When C3Hf4Pd (space group P6_3/mmc) (temperature: 300, grain: 20, mass of: Pd, mass: 4.0) is calculated with Boltzmann equation in r2SCAN+rVV10, with Pd's mass set to 4 (remark: without scattering by electrons; metallic, and in good metals electrons carry most of the heat; the lattice part leaves out scattering by electrons, so may be too high), the Tr(κph)/3 at T = 300 K from the phonon Boltzmann equation at the r2SCAN level, with one atomic species assigned a different mass is 23.46 W m⁻¹ K⁻¹, the largest eigenvalue of κ_lat (r2SCAN, phonon BTE, T = 300 K, one element's mass altered) is 30.78 W m⁻¹ K⁻¹, the minimum over directions of the lattice thermal conductivity κl at 300 K from r2SCAN Boltzmann transport with mass substitution on one element is 8.80 W m⁻¹ K⁻¹, the lattice thermal conductivity anisotropy κ_max/κ_min at 300 K with one element's mass changed (BTE, r2SCAN) is 3.50, the direction-averaged κL at 300 K without isotope scattering (r2SCAN phonon BTE, modified atomic mass for one element) is 25.37 W m⁻¹ K⁻¹ and the κL along a at 300 K (BTE, r2SCAN, one element's mass modified) is 30.78 W m⁻¹ K⁻¹.